{"formula": "Al2 Os1", "sg": "#139", "case": "-0.5% (110) biaxial strain", "xc": "GW (G0W0 from PBEsol)", "computed smallest direct gap [eV]": 1.910}
{"formula": "Ba1 Bi4 La3", "sg": "#221", "xc": "r2SCAN with the coupling to phonons", "Sommerfeld coefficient γ in r2SCAN [mJ/(mol K²)]": 12.11}
{"formula": "wurtzite gallium nitride", "xc": "PBE0", "computed band gap [eV]": 3.94, "expt.": "band gap = 3.4 eV (bulk)"}
{"formula": "Cu3Te2", "sg": "P4mm", "xc": "r2SCAN meta-GGA", "remark": "doubtful: it includes the strain energy of another functional's geometry", "formation energy [eV/atom]": -0.05}
{"formula": "Bi2 S1 Se2", "case": "two-dimensional (2D) nanosheet, double layer, interlayer rotation 180°, Se at the Bi top site", "xc": "HSE06+D3(BJ)", "computed band gap [eV]": 1.01}
{"formula": "Fe5 Li4 O24 P6", "sg": "#2", "xc": "r2SCAN+U", "density [g/cm³]": 3.30, "energy above competing phases [meV/atom]": 21}
{"formula": "ordered Rb0.5Na0.5ZnP", "sg": "#51", "xc": "rev-vdW-DF2", "density [g/cm³]": 3.53, "energy above competing phases [meV/atom]": 39}
{"formula": "Sr in 10 nm of Ga17In19N36", "xc": "HSE06 with charge correction, with the valence edge from PBE+U shifted to HSE06", "level above the valence edge [eV]": 0.8052}
{"formula": "In1 Sr2", "sg": "#139", "xc": "r2SCAN meta-GGA", "density [g/cm³]": 3.92, "states at Fermi level [per eV per atom]": 0.728}
{"formula": "Co1 Mo1 O6 Zn2", "sg": "#146", "xc": "r2SCAN+U", "net magnetic moment [μB/atom]": 0.00}
{"formula": "elpasolite K2NaFeF6", "xc": "r2SCAN+U", "density [g/cm³]": 3.16, "energy above competing phases [meV/atom]": -37}
{"formula": "InGaAsSb", "sg": "Cm", "case": "+1% biaxial strain in the (010) plane", "xc": "PET-OMat-S (machine-learned potential)", "volume [Å³/atom]": 30.3}